C17H13F3O2S (P-1)
functional: r2SCAN+rVV10
conventional cell volume (Z = 2): 749.5 Å³

Ag4CuMg4Dy (P4mm)
functional: r²SCAN
conventional cell volume: 185.1 Å³
number of formula units Z: 1

TiZrHfN3 (P-6m2)
functional: r2SCAN+SOC
conventional cell volume: 132.9 Å³
number of formula units Z: 2

ReW3ScB5 (Cmcm)
functional: r²SCAN
conventional cell volume: 420.8 Å³
number of formula units Z: 4

CuIrNi2 (Pmm2)
functional: r²SCAN
conventional cell volume (4 atoms): 47.32 Å³
volume per atom: 11.83 Å³

anhydrous zinc sulfate (ZnSO4) (I-4)
functional: PBE
conventional cell volume (Z = 2): 191.6 Å³

thallium metaniobate (TlNbO3) (Ima2)
functional: r²SCAN
conventional cell volume (Z = 8): 612.0 Å³

LiCuMgSiSe4 (I-4)
functional: r2SCAN+rVV10
conventional cell volume (Z = 2): 356.3 Å³

C25H20N2O8 (P1)
functional: r2SCAN+rVV10
conventional cell volume: 522.0 Å³
number of formula units Z: 1

ZnCdGeO4 (Imma)
functional: PBEsol
conventional cell volume: 325.6 Å³
number of atoms in the cell: 28
volume per atom: 11.63 Å³

Ga3NSb2 (F222)
functional: MACE-MPA-0 (machine-learned potential)
remark: doubtful: it relaxed to a cell whose proportions differ from the given one's by over 8%
conventional cell volume: 531.9 Å³
number of atoms in the cell: 24
volume per atom: 22.16 Å³

CuNaC2 (P4/mmm)
functional: rev-vdW-DF2
conventional cell volume (Z = 1): 69.12 Å³
volume per atom: 17.28 Å³